DFT results

Y2Ag2NpS6 in C2/m / r²SCAN / total magnetic moment per formula unit 0.00 Bohr magnetons
tetragonal Ni$_{8}$P in I4/mmm / HSE06 / net magnetic moment 5.55 μB per formula unit
Ag5NiCl12 in C2/m / r2SCAN+U+rVV10 / total magnetic moment per formula unit 1.00 Bohr magnetons
monoclinic WIn$_{31}$Sn$_{16}$S$_{16}$ in P2 / r2SCAN+rVV10 (remark: the magnetic order is undecided) / net moment per formula unit 2.96 μB
PaRh₂Cu in P4/mmm / PBEsol / net magnetic moment 0.00 μB per formula unit
rutile IrO$_{2}$ / r2SCAN+rVV10 / total magnetic moment per formula unit 0.00 Bohr magnetons
cubic KSrNbTcO$_{6}$ in F-43m / HSE06 / total spin moment per formula unit 0.00 μB
cubic MgAgP in P-43m / r²SCAN / total spin moment 0.00 μB per formula unit
triclinic SrCdSn$_{2}$O$_{6}$ in P-1 / HSE06 / total spin moment per formula unit 0.00 μB
monoclinic NiCr$_{2}$O$_{7}$ in P2$_{1}$ / PBE / total spin moment 0.00 μB/formula unit
tetragonal Y$_{2}$Ti$_{2}$O$_{5}$S$_{2}$ in I4/mmm / r²SCAN / net magnetic moment 0.00 μB per formula unit
monoclinic Sm$_{2}$MnCrO$_{6}$ in P2$_{1}$/c / r²SCAN (remark: 4f moments left out; the magnetic order is undecided) / magnetic moment 1.0 μB per formula unit